Calculated properties

1. Sr(ClO4)2·4H2O (P-1, no. 2): r2SCAN+rVV10 incompressibility 26 GPa
2. YBCO (Ba2YCu3O7): vdW-DF3-opt2, Reuss's bound, as under hydrostatic pressure incompressibility 121 GPa [observed: bulk modulus = 103 GPa (oxygen-deficient O7-δ, high-pressure X-ray diffraction)]
3. ThPtIn (P-62m, no. 189): PET-OMat-S (machine-learned potential) incompressibility 112 GPa
4. Sc3TiNi3Pd (C2/c, no. 15): PET-OMat-S (machine-learned potential) incompressibility 114 GPa